First-principles data

Q: What does r²SCAN+rVV10 give for GeBSe4 [I41/a]?
A: The absorption of a small sphere in water (400 to 700 nm) is 5.5 μm²/μm³ and the absorption of a small sphere in water (700 to 1350 nm) is 15 μm²/μm³.